First-principles data

| Formula | Space group | Case | Method | Remark | Formation energy [eV] |
|---|---|---|---|---|---|
| InSc2N3 | C2/c, #15 | V_Sc^{0} (site 1 of 2), 36-atom cell, from the pure elements | LDA | doubtful: it includes the strain energy of another functional's geometry | 9.75 |
| In4Rh2Sc5 | Pbam, #55 | V_Rh^{0}, Rh-rich | r2SCAN | - | 2.07 |
| AlInSc4N6 | P2/m, #10 | V_N^{0} (site 2 of 4), 24-atom cell, from the pure elements | SevenNet-l3i5 (machine-learned potential) | - | 2.75 |
| MgHfPd2 | P63/mmc | neutral Hf-on-Mg antisite, 32-atom cell, from the pure elements | r2SCAN | - | 0.42 |